Calculated properties

| Crystal | Space group | Case | Method | Maximum first-shell Th–neighbour separation r_max [Å] | Mean transverse normal strain [%] |
|---|---|---|---|---|---|
| Ca2ThS4 | Cmmm | -3% axial strain in the [001] direction | DFT (r2SCAN) | 2.789 | 0.820 |